Simulation summary

* gamma′-Fe4N: PBE+D3 unit cell volume 53.00 Å³, number of formula units Z 1
* Tb2PdO4 [Cmce]: r2SCAN cell volume (Z = 4) 372.4 Å³, volume per atom 13.30 Å³